DFT results

triclinic Sr3LaCrTc3O12 (space group P1, no. 1) by r2SCAN -> unit-cell volume 244.4 Å³, number of atoms in the cell 20, volume per atom 12.22 Å³
tetragonal ordered Si0.5Ge0.5O2 (space group I-4m2, no. 119) by PBE -> cell volume (12 atoms) 119.0 Å³
tetragonal BaScHO2 (space group P4/mmm, no. 123) by r2SCAN+rVV10 -> unit-cell volume 69.20 Å³, number of atoms in the cell 5
pyrochlore lutetium dititanate by r2SCAN -> unit cell volume 999.7 Å³, number of atoms in the cell 88
CuO (space group Cmce) by r2SCAN+rVV10 -> unit cell volume 159.3 Å³, number of formula units Z 8, volume per atom 9.957 Å³
tetragonal CaPdRhGe2 (space group I-4m2, no. 119) by r2SCAN -> unit cell volume (10 atoms) 181.7 Å³, volume per atom 18.17 Å³
cubic ScIr2Hf (space group Fm-3m, no. 225) by optB88-vdW -> cell volume V (16 atoms) 274.4 Å³, volume per atom 17.15 Å³
hexagonal CsTaB2O6 (space group P-62m, no. 189) by r2SCAN -> unit cell volume 435.0 Å³, number of formula units Z 3, volume per atom 14.50 Å³